Simulation summary

r2SCAN+rVV10 predicts that a (102)-oriented surface of PbS3 (P21/m, monoclinic) (terminated by Pb (out of PbS) over S (out of PbS) and S, from the bulk band edges) has a surface ionization energy of 4.48 eV.
r²SCAN predicts that the (100) surface of SrNdCrRuO6 (P21) (remark: 4f levels left out) has a surface ionization energy of 4.73 eV.